First-principles data

PbSn2SSe2 (space group P-3m1) by PET-OMat-S (machine-learned potential) → cell volume V 165.0 Å³, number of atoms in the cell 6